ordered Y2In0.5Al0.5Si2 in P4/m, no. 83
functional: revTPSS
mass density: 4.94 g/cm³
Fermi-level density of states: 0.31 per eV per atom